Computed values

We ran r2SCAN's bands fitted to HSE06's (with spin-orbit coupling) on Na3As (Fm-3m) (temperature: 600, bands: hse06, doping: 21) and found that its band gap (+) or band overlap (−) of the band structure used, in HSE06 with SOC is 0.80 eV.
When Li3Ti8Co3Ni6Sn8 (R3m) (temperature: 600, bands: hse06, doping: 21) is calculated with r2SCAN's bands fitted to HSE06's (with spin-orbit coupling), the band gap (+) or band overlap (−) of the band structure used, in HSE06 with SOC is 0.63 eV.